First-principles data

According to HSE06, Al_Ge in half-Heusler LiAlGe has a transition level above valence band (0/-1) of 0.02 eV and a transition level below conduction band (0/-1) of 0.40 eV. At the HSE06 level, In vacancy in Ba2BiInSe5 (space group Cmc21) shows a transition level above valence band (+3/+1) of 0.33 eV, a transition level below conduction band (+3/+1) of 1.45 eV, a transition level above valence band (+1/-1) of 0.86 eV, a transition level below conduction band (+1/-1) of 0.92 eV, a transition level above valence band (-1/-3) of 1.21 eV and a transition level below conduction band (-1/-3) of 0.57 eV. At the DD-RSH-CAM level, O vacancy in SrZn2(AsO4)2 (space group P21/c) (site 4e at 0.06 0.63 0.62) (remark: further charges may be stable) shows a transition level above valence band (+2/0) of 3.74 eV and a transition level below conduction band (+2/0) of 3.96 eV. According to r2SCAN with HSE06 band edges, Li on Sr's site in SrNb2O6 (space group P21/c) has a transition level above valence band (+3/+2) of 1.08 eV and a transition level below conduction band (+3/+2) of 3.45 eV. According to HSE06, Sm_Zn in Zn4SeS3 (space group No. 215) (remark: 4f levels left out) has a transition level above valence band (+1/0) of 3.03 eV and a transition level below conduction band (+1/0) of 0.03 eV. According to DD-RSH-CAM, Va_N in C2H9BKN (space group No. 14) has a transition level above valence band (+1/0) of 3.20 eV, a transition level below conduction band (+1/0) of 4.32 eV, a transition level above valence band (0/-1) of 5.10 eV and a transition level below conduction band (0/-1) of 2.42 eV. At the HSE06 level, Va_Si-As_Si in zinc-blende SiGe (space group No. 216) (an ordered alloy) (remark: As_Si–v_Si(0) can rearrange into a lower defect; As_Si–v_Si(-1) can rearrange into a lower defect) shows a transition level above valence band (0/-1) of 0.49 eV and a transition level below conduction band (0/-1) of 0.60 eV. At the HSE06 level, H_i in Ag2ScInO4 (space group No. 164) shows a transition level above valence band (+1/0) of 2.13 eV and a transition level below conduction band (+1/0) of 0.05 eV. At the r2SCAN with HSE06 band edges level, Va_O in La4SiO8 (space group No. 62) (site 8d at 0.0 0.51 0.26) shows a transition level above valence band (-1/-2) of 5.41 eV and a transition level below conduction band (-1/-2) of 0.29 eV. According to DD-RSH-CAM, H_i in Zn2TeS (space group No. 8) has a transition level above valence band (+1/-1) of 1.38 eV and a transition level below conduction band (+1/-1) of 1.15 eV. At the DD-RSH-CAM level, Bi_i in α-Bi2Mo3O12 shows a transition level above valence band (+3/+2) of 3.04 eV and a transition level below conduction band (+3/+2) of 1.43 eV. According to DD-RSH-CAM, B_N in monoclinic Li3BN2 (site 4e at 0.07 0.56 0.78) has a transition level above valence band (+2/+1) of 0.29 eV, a transition level below conduction band (+2/+1) of 5.64 eV, a transition level above valence band (+1/0) of 1.60 eV, a transition level below conduction band (+1/0) of 4.32 eV, a transition level above valence band (0/-1) of 3.44 eV and a transition level below conduction band (0/-1) of 2.48 eV.